First-principles data

Within GGA-PBE, MgHgPtGd (F4̄3m, no. 216) is found to have a cell volume of 342.6 Å³, a number of formula units Z of 4 and a volume per atom of 21.41 Å³. Within MACE-MPA-0 (machine-learned potential), CuZn₇ (Fmmm, no. 69) is found to have a cell volume of 457.4 Å³, a number of formula units Z of 4 and a volume per atom of 14.29 Å³. Within r²SCAN, Al₄Ga₄Cu₃Ni (R3̄m, no. 166) is found to have a cell volume (hexagonal axes, Z = 3) of 555.1 Å³ and a volume per atom of 15.42 Å³. Mo₁₁CrLa₁₂N₃₆ (P1, no. 1) was studied in r²SCAN, where its cell volume (Z = 1) equals 972.6 Å³ and its volume per atom equals 16.21 Å³. Hg13In4As12Se36 (C2) was studied in r2SCAN+rVV10, where its cell volume (130 atoms) equals 3900 Å³ and its volume per atom equals 30.00 Å³. Within SevenNet-0 (machine-learned potential), CuAsTe₂ (P4̄m2, no. 115) is found to have a cell volume of 114.3 Å³ and a number of formula units Z of 1. Within r2SCAN+rVV10, VAg₂CsSe₄ (Ama2, no. 40) is found to have a cell volume of 930.2 Å³ and a number of formula units Z of 4. CoFe₈ (I4/mmm, no. 139) was studied in r²SCAN, where its cell volume (Z = 2) equals 209.2 Å³. Within r²SCAN, Zr₃O (P6₃22, no. 182) is found to have a cell volume of 143.8 Å³ and a number of formula units Z of 2. Within PBE+D3(BJ), SiO2 (I41/amd) is found to have a cell volume (12 atoms) of 104.1 Å³. rhombohedral Mo₄GaSe₈ was studied in r²SCAN, where its cell volume (hexagonal axes, Z = 3) equals 808.1 Å³. Y6ZrTe7 (R-3) was studied in r2SCAN+rVV10, where its cell volume (hexagonal axes) equals 1192 Å³ and its number of atoms in the cell equals 42.